When HgAlSF (P3m1) is calculated with vdW-DF3-opt2, the mean electron effective mass is 0.33 electron masses.
We ran HSE06 on tetragonal Sr3AsClBr2 (P4/mmm) (+1% biaxial strain in the (001) plane) and found that its mean electron effective mass is 0.41 electron masses.
When monoclinic LiBa2ReN4 (lithium barium rhenium nitride) (P21/m) is calculated with r²SCAN, the mean electron effective mass is 0.72 electron masses.
We ran SCAN+rVV10 on orthorhombic ZrSnO4 (zirconium tin oxide) (Cmmm) (1 + 1 superlattice) and found that its mean electron effective mass is 0.39 electron masses.
When rhombohedral MgCd2ZnTe4 (magnesium cadmium zinc telluride) (R3m) (R3m order with 30% unlike pairs) is calculated with GAM, the mean electron effective mass is 0.10 electron masses.
When triclinic BaPdH2Cl8 (P-1) is calculated with r2SCAN+rVV10, the mean electron effective mass is 5.30 electron masses.
We ran r2SCAN+U on HgZnCoF6 (P-31c) and found that its mean electron effective mass is 0.49 electron masses.
When SrHPO4 (P212121) is calculated with HSE06 with spin-orbit coupling where it matters, over all directions, the mean electron effective mass is 0.49 electron masses.
We ran LDA on trigonal Mg2PbF6 (magnesium lead fluoride) (P-31m) and found that its mean electron effective mass is 0.67 electron masses.
When monoclinic C2As2F12N2Te4 (P21/c) (at 4 GPa) is calculated with HSE06+D3(BJ), the mean electron effective mass is 1.16 electron masses.
We ran r²SCAN on monoclinic Pr3Al4AmO12 (praseodymium aluminum americium oxide) (C2) and found that its mean electron effective mass is 8.80 electron masses.
When dittmarite-type NH4CoPO4·H2O is calculated with r2SCAN+U+rVV10, the mean electron effective mass is 32.00 electron masses.
When orthorhombic BiMnO4 (bismuth manganese oxide) (Cmcm) is calculated with r2SCAN+U, the mean electron effective mass is 2.30 electron masses.
When monoclinic RbNaOsCl6 (rubidium sodium osmium chloride) (C2) is calculated with r2SCAN+rVV10, the mean electron effective mass is 32.00 electron masses.
When Cs2MgGeO4 (Pc) is calculated with r²SCAN, the mean electron effective mass is 0.38 electron masses.
When orthorhombic Sr2ZnMoN4 (strontium zinc molybdenum nitride) (Pmmn) is calculated with r²SCAN, the mean electron effective mass is 0.91 electron masses.
When orthorhombic RbNb3VCl11 (rubidium niobium vanadium chloride) (Pnma) is calculated with r2SCAN+U, the mean electron effective mass is 44.00 electron masses.
We ran r2SCAN+U on triclinic CdNi2AsO6 (P1) and found that its mean electron effective mass is 7.70 electron masses.
When Rb2Tl2S3 (C2/m) is calculated with r2SCAN+rVV10, the mean electron effective mass is 0.65 electron masses.
We ran r2SCAN+rVV10 on orthorhombic intermetallic Cs2KInBi2 (Ibam) and found that its mean electron effective mass is 0.13 electron masses.
When rhombohedral AgBC4PN3 (R3m) (+2.4% uniaxial strain along [11-20], other dimensions held) is calculated with PBEsol (remark: doubtful), the mean electron effective mass is 3.33 electron masses.
We ran r²SCAN on monoclinic Cu2CdSnSe2S2 (C2) and found that its mean electron effective mass is 0.06 electron masses.
We ran r²SCAN on triclinic Ca2AgTeO6 (P1) and found that its mean electron effective mass is 10.00 electron masses.
When trigonal BaCd2O3 (barium cadmium oxide) (P-3m1) is calculated with r²SCAN, the mean electron effective mass is 0.26 electron masses.
When tetragonal CsNa2SbSe4 (I-42m) is calculated with r²SCAN, the mean electron effective mass is 0.81 electron masses.
We ran r²SCAN on hexagonal LuAgO2 (lutetium silver oxide) (P63/mmc) and found that its mean electron effective mass is 0.52 electron masses.
When triclinic C16H11ClO (P1) is calculated with HSE06+D3(BJ) (remark: doubtful), the mean electron effective mass is 5.55 electron masses.
When monoclinic Y4Hf3Ge3O18 (Cm) is calculated with vdW-DF3-opt1, the mean electron effective mass is 0.64 electron masses.
When C7H14N4O5S (P1) is calculated with r2SCAN+rVV10, the mean electron effective mass is 3.30 electron masses.
When tetragonal K2Bi2O2SSe (P4mm) is calculated with rev-vdW-DF2, the mean electron effective mass is 0.24 electron masses.
When Rb2Pb4O7 (P-1) is calculated with r²SCAN, the mean electron effective mass is 0.87 electron masses.
We ran r2SCAN+U on orthorhombic FeVO4 (iron(III) vanadate) (Imma) and found that its mean electron effective mass is 1.60 electron masses.